{"compound": "tetragonal Be2GeSiN4", "space_group": "I-4, #82", "system": "iron at the germanium position (Fe_Ge)", "method": "r2SCAN, against HSE06's band edges", "depth of the donor charge transition level from the CBM [eV]": 3.26, "acceptor ionization energy ΔE_A from the valence band edge [eV]": 1.91, "ionisation energy of the defect's deepest level with respect to the closer band edge [eV]": 1.91}
{"compound": "monoclinic LaYSc2Se4", "space_group": "P2/m, #10", "method": "r²SCAN", "occupation n_5d per La atom": 2.3, "occupation n_4f per La atom": 0.2, "mean energy of the filled lanthanum 4f states measured from the Fermi level [eV]": -2.34, "occupation n_4d per Y atom": 2.1, "occupation n_3d per Sc atom": 1.9, "mean energy of the filled scandium 3d states measured from the Fermi level [eV]": -3.09}